Computed values

Formula	Space group	Case	Method	Remark	Transition level above valence band (+1/0) [eV]	Transition level below conduction band (+1/0) [eV]
Ba2HfSe2S2	I4/mmm	Nb on Hf's site	r2SCAN+rVV10 with HSE06 band edges	further charges may be stable	0.85	0.55